When Ti3MoCu2 (P4/mmm, no. 123) is calculated with PET-OMat-S (machine-learned potential), the cell volume V is 90.25 Å³ and the number of atoms in the cell is 6. We ran r2SCAN+D3(BJ) on InGaSe2 (Pmma) and found that its cell volume V (16 atoms) is 437.0 Å³. When HfSnN2 (R-3m, no. 166) is calculated with r2SCAN, the cell volume V (hexagonal axes) is 167.6 Å³ and the number of atoms in the cell is 12. When ScYN2 (P4/mmm, no. 123) is calculated with r2SCAN, the cell volume V is 52.68 Å³ and the number of atoms in the cell is 4. We ran PET-OMat-S (machine-learned potential) on ZrIrNiAl (F-43m, no. 216) and found that its cell volume V is 245.8 Å³, its number of atoms in the cell is 16 and its volume per atom is 15.36 Å³. We ran MS2 on GaAl2P2Sb (P3m1, no. 156) and found that its cell volume V is 139.7 Å³, its number of formula units Z is 1 and its volume per atom is 23.28 Å³. We ran r2SCAN on CeCuOS (P4/nmm, no. 129) and found that its cell volume V (Z = 2) is 130.2 Å³. We ran r2SCAN+rVV10 on TlLuSe2 (P-3m1, no. 164) and found that its cell volume V (4 atoms) is 111.0 Å³ and its volume per atom is 27.75 Å³. We ran PBEsol on Ti3Co6NiPt2 (C2/m, no. 12) and found that its cell volume V is 288.5 Å³ and its number of atoms in the cell is 24. When HfTaC2 (R-3m, no. 166) is calculated with PBE, the cell volume V (hexagonal axes) is 141.7 Å³ and the number of atoms in the cell is 12. We ran r2SCAN+rVV10 on CaBiBr2 (R-3m, no. 166) and found that its cell volume V (hexagonal axes) is 827.5 Å³ and its number of formula units Z is 6. When Pd3CoS2Te2 (P3m1, no. 156) is calculated with AM05, the cell volume V (8 atoms) is 139.8 Å³. We ran PET-OMat-S (machine-learned potential) on TiVO4 (Pmn2_1, no. 31) and found that its cell volume V is 140.3 Å³, its number of formula units Z is 2 and its volume per atom is 11.69 Å³. We ran r2SCAN+D3(BJ) on Hf2ZrWO8 (P-4m2, no. 115) and found that its cell volume V is 128.6 Å³ and its number of atoms in the cell is 12. When Na2TiO3 (Cmc2_1, no. 36) is calculated with r2SCAN, the cell volume V (24 atoms) is 345.6 Å³. When GaIn2Sb3 (P3m1) is calculated with PBE, the cell volume V (Z = 1) is 204.3 Å³. When K4(CO3)(O2) (P2_1, no. 4) is calculated with r2SCAN, the cell volume V (Z = 2) is 339.2 Å³. When chalcopyrite ZnGeAs2 (I-42d) is calculated with LDA, the cell volume V is 347.2 Å³ and the number of atoms in the cell is 16. We ran PBEsol on PdPt2Co3O6 (C2/m) and found that its cell volume V is 241.9 Å³ and its number of formula units Z is 2. When Pd2Al (Pnma) is calculated with PET-OMat-S (machine-learned potential), the cell volume V is 176.6 Å³ and the number of atoms in the cell is 12. When Zn5Sn7 (I4mm, no. 107) is calculated with PET-MAD-S 1.6 (machine-learned potential), the cell volume V is 552.5 Å³ and the number of atoms in the cell is 24. We ran SevenNet-0 (machine-learned potential) on Hf2Ti2TaN5 (R3m, no. 160) and found that its cell volume V (hexagonal axes) is 320.5 Å³, its number of formula units Z is 3 and its volume per atom is 10.68 Å³. When RbGdTe4 (P4/nbm, no. 125) is calculated with PBE, the cell volume V is 441.7 Å³ and the number of formula units Z is 2. We ran PBEsol on Ni3AuCu2Sn2 (Pm, no. 6) and found that its cell volume V (8 atoms) is 110.8 Å³. We ran PET-OMAD-S (machine-learned potential) on InAl4PSb4 (I-4, no. 82) and found that its cell volume V is 558.6 Å³ and its number of atoms in the cell is 20. When AgTi3Te6 (P-31m, no. 162) is calculated with r2SCAN, the cell volume V is 275.5 Å³ and the number of atoms in the cell is 10. We ran vdW-DF-C09 on RhPt2Te6 (C2/m, no. 12) and found that its cell volume V (Z = 2) is 445.7 Å³. We ran SOGGA on CdIn4As4Se (R3m, no. 160) and found that its cell volume V (hexagonal axes) is 839.0 Å³, its number of atoms in the cell is 30 and its volume per atom is 27.97 Å³. We ran PET-OMat-S (machine-learned potential) on Sn3Ge2C7 (P3m1, no. 156) and found that its cell volume V is 162.5 Å³ and its number of atoms in the cell is 12. We ran r2SCAN on Cs2KLa3TeSe5 (Cm) and found that its cell volume V (Z = 2) is 878.7 Å³ and its volume per atom is 36.61 Å³. We ran r2SCAN on Hf8O15F2 (P-1) and found that its cell volume V (Z = 2) is 579.0 Å³. When ZrNb2N3 (P-3m1, no. 164) is calculated with MACE-MPA-0 (machine-learned potential), the cell volume V is 68.50 Å³ and the number of atoms in the cell is 6.